Computed values

SCAN+rVV10 predicts that AgCu3 (space group Pmmm, no. 47) (remark: doubtful: it includes the strain energy of another functional's geometry) has a formation energy from the elements of 0.08 eV/atom. WC predicts that YPd2AgGa2 (space group P-3m1, no. 164) (remark: doubtful: it includes the strain energy of another functional's geometry) has a formation energy from the elements of -0.67 eV/atom. DFT (r2SCAN) predicts that CmZnAl3 (space group I4mm, no. 107) has a formation energy from the elements of -0.36 eV/atom. PET-OMAD-S (machine-learned potential) gives GeSi6C7 (space group R3m) a formation energy from the elements of -0.17 eV/atom. As measured, LaAlO3 (R-3c) has a formation enthalpy of -1801.6 kJ/mol (perovskite, 298 K). RPA@r2SCAN gives rhombohedral LaAlO3 (space group R-3c) a formation energy from the elements of -3.64 eV/atom. AM05 gives BaPt2In2 (space group I4/mmm, no. 139) a formation energy from the elements of -0.62 eV/atom. DFT-PBEsol gives SrPdNi (space group Imma) a formation energy from the elements of -0.31 eV/atom. DFT-PBEsol gives Zn12SbAs7O24 (space group P1, no. 1) a formation energy from the elements of -1.39 eV/atom. Measurements on BaSi2O5 (Pnma) find a formation enthalpy of -609 kcal/mol (298 K). r2SCAN+rVV10 gives orthorhombic BaSi2O5 a formation energy from the elements of -3.21 eV/atom. DFT (r2SCAN) predicts that Ba2SrMg9 (space group R-3m, no. 166) has a formation energy from the elements of -0.06 eV/atom. DFT (r2SCAN) gives Pr3Cu4Sn4 (space group Immm, no. 71) a formation energy from the elements of -0.58 eV/atom. hybrid DFT (HSE06) predicts that V2CS (space group P63/mmc, no. 194) has a formation energy from the elements of -0.87 eV/atom. DFT (r2SCAN) gives HfZrZn2Ga (space group Amm2) a formation energy from the elements of -0.40 eV/atom. DFT-PBEsol gives Tl3NbO4 (space group I-42m, no. 121) a formation energy from the elements of -1.52 eV/atom. r2SCAN+rVV10 gives MgZrAs2Se6 (space group P-1, no. 2) a formation energy from the elements of -0.82 eV/atom. TM gives hexagonal SrNiO3 a formation energy from the elements of -1.85 eV/atom. DFT (r2SCAN) gives YCu5O4 (space group P2/c, no. 13) a formation energy from the elements of -1.30 eV/atom. r2SCAN+rVV10 gives pyrite-type CuS2 a formation energy from the elements of -0.21 eV/atom. r2SCAN+rVV10 gives C3H6N2O2S (space group P21/c) a formation energy from the elements of -0.48 eV/atom. DFT (r2SCAN) predicts that Ac2AgPuO8 (space group P-1, no. 2) has a formation energy from the elements of -2.48 eV/atom. hybrid DFT (HSE06) gives Cd3Zn17O20 (space group Pm) a formation energy from the elements of -1.46 eV/atom. DFT (r2SCAN) predicts that ZrIrPdZn (space group I-4m2, no. 119) has a formation energy from the elements of -0.73 eV/atom. PET-OMat-S (machine-learned potential) gives Gd4Pd3PtBi4 (space group P-43m, no. 215) a formation energy from the elements of -0.92 eV/atom. PET-OMat-S (machine-learned potential) predicts that BaSrEuBi2 (space group P2/m, no. 10) (1 + 1 superlattice) has a formation energy from the elements of -0.83 eV/atom. Experiment gives ZnSnP2 (I-42d) a formation enthalpy of -0.224 eV/atom. DFT (r2SCAN) predicts that chalcopyrite ZnSnP2 has a formation energy from the elements of -0.27 eV/atom. SevenNet-l3i5 (machine-learned potential) predicts that CrRhPd6 (space group P4/mmm, no. 123) has a formation energy from the elements of -0.01 eV/atom. r2SCAN+rVV10 predicts that LiAsTe2 (space group Cc, no. 9) has a formation energy from the elements of -0.42 eV/atom. r2SCAN+rVV10 predicts that RaPb4Se5 (space group Immm, no. 71) has a formation energy from the elements of -0.96 eV/atom. DFT (r2SCAN) predicts that Y2Pt4Ge3Sb (space group P-4m2, no. 115) has a formation energy from the elements of -0.88 eV/atom. SOGGA gives ordered Zr0.5Ti0.5F3 (space group Fm-3m, no. 225) (remark: not the ground state; doubtful: it includes the strain energy of another functional's geometry) a formation energy from the elements of -3.34 eV/atom. DFT (r2SCAN) predicts that CuNiSe4 (space group P21/c, no. 14) has a formation energy from the elements of -0.23 eV/atom. DFT (r2SCAN) gives La5Au3 (space group P63/mcm) a formation energy from the elements of -0.66 eV/atom.